Within DFT-r2SCAN, Cu1 Fe1 Sb2 [P-3m1, trigonal] is found to have a real part ε1 of the complex permittivity for 633 nm light of -9.0 and an imaginary part of the dielectric function at 633 nm of 26.